DFT results

r2SCAN meta-GGA predicts that tetragonal Ta2Tc (space group I4/mmm) has an energy above hull of 0.0 meV/atom, a cohesive energy of 7.84 eV/atom, a states at Fermi level of 0.33 per eV per atom, an unenhanced Sommerfeld coefficient of 2.37 mJ/(mol K²), a density of 15.32 g/cm³ and a formation energy with spin-orbit coupling of -0.455 eV/atom. r2SCAN meta-GGA predicts that RuIr3 (space group Pm-3m) has an energy above hull of 3 meV/atom, a cohesive energy of 6.96 eV/atom, a states at Fermi level of 0.83 per eV per atom, an unenhanced Sommerfeld coefficient of 7.80 mJ/(mol K²), a density of 20.08 g/cm³ and a formation energy with spin-orbit coupling of -0.043 eV/atom. r2SCAN meta-GGA predicts that tetragonal La2Pt4GaSb3 (space group P-4m2) has an energy above hull of 21 meV/atom, a cohesive energy of 5.13 eV/atom, a states at Fermi level of 0.37 per eV per atom, an unenhanced Sommerfeld coefficient of 8.8 mJ/(mol K²), a density of 11.29 g/cm³ and a formation energy with spin-orbit coupling of -1.001 eV/atom. r2SCAN meta-GGA predicts that Mg3Ga2Al2 (space group Immm) has an energy above hull of 59 meV/atom, a cohesive energy of 2.63 eV/atom, a states at Fermi level of 0.33 per eV per atom, an unenhanced Sommerfeld coefficient of 5.39 mJ/(mol K²) and a density of 3.40 g/cm³. r2SCAN meta-GGA predicts that trigonal La3Al4Ge6 (space group P-3m1) has an energy above hull of 3 meV/atom, a cohesive energy of 4.40 eV/atom, a states at Fermi level of 0.36 per eV per atom, an unenhanced Sommerfeld coefficient of 11.2 mJ/(mol K²) and a density of 5.37 g/cm³. r2SCAN+rVV10 gives amorphous As45S55 (remark: a learned potential made the glass) a vibrational entropy at 300 K of 4.13 k_B per atom and a zero-point energy of 36.6 meV/atom. DFT (PBEsol) gives triclinic Mg3BeP2N6 (space group P1) a mean electronic relative permittivity of 4.379, a mean linear thermal expansion coefficient at 300 K of 4.811 10⁻⁶/K, a mean Grüneisen parameter at 300 K of 0.978, a heat capacity at constant pressure at 300 K of 184.3 J/(mol K), an entropy at 298.15 K of 135.8 J/(mol K) and a long-wavelength refractive index (mean over directions) of 2.093. r2SCAN+U predicts that rhombohedral Pu2BrCl4 (space group R-3m) has an energy above hull of 51 meV/atom, a states at Fermi level of 1.18 per eV per atom, an unenhanced Sommerfeld coefficient of 19.46 mJ/(mol K²), a density of 5.67 g/cm³ and a states at Fermi level with spin-orbit coupling of 1.10 per eV per atom. r2SCAN meta-GGA gives orthorhombic Pt7Ag5 (space group Pmm2) an energy above hull of 38 meV/atom, a cohesive energy of 4.54 eV/atom, a states at Fermi level of 0.71 per eV per atom, an unenhanced Sommerfeld coefficient of 20.0 mJ/(mol K²), a density of 16.53 g/cm³ and a formation energy with spin-orbit coupling of -0.020 eV/atom. r2SCAN meta-GGA gives rhombohedral Pd2PtAu2 (space group R-3m) an energy above hull of 55 meV/atom, a cohesive energy of 4.18 eV/atom, a states at Fermi level of 0.83 per eV per atom, an unenhanced Sommerfeld coefficient of 9.80 mJ/(mol K²), a density of 16.62 g/cm³ and a formation energy with spin-orbit coupling of -0.043 eV/atom. r2SCAN meta-GGA predicts that tetragonal Sc3Ag2Zn (space group P4/mmm) has an energy above hull of 0.0 meV/atom, a cohesive energy of 3.53 eV/atom, a states at Fermi level of 0.69 per eV per atom, an unenhanced Sommerfeld coefficient of 9.84 mJ/(mol K²) and a density of 5.93 g/cm³. r2SCAN meta-GGA predicts that tetragonal Mn2Ga3 (space group P4/m) has an energy above hull of 28 meV/atom, a cohesive energy of 3.17 eV/atom, a states at Fermi level of 0.30 per eV per atom, an unenhanced Sommerfeld coefficient of 3.60 mJ/(mol K²) and a density of 7.35 g/cm³.